Calculated properties

Calculations on orthorhombic intermetallic Co3RhIr4 (space group Pmma) with r²SCAN yield a sizes of spin moments (with spin-orbit coupling, Rh) of 0.25 μB.
With r²SCAN+U, we obtain for BaSrLaWO6 (space group P-1) a sizes of spin moments (with spin-orbit coupling, W) of 0.42 μB and a net spin moment (with spin-orbit coupling) of 0.97 μB per formula unit.
With r²SCAN+U+rVV10, we obtain for monoclinic potassium lead vanadium chloride K2PbVCl8 (space group P2/m) a sizes of spin moments (with spin-orbit coupling, V) of 0.98 μB.
With r²SCAN, we obtain for GaOsO4 (space group I41md) a sizes of spin moments (with spin-orbit coupling, Os) of 1.12 μB.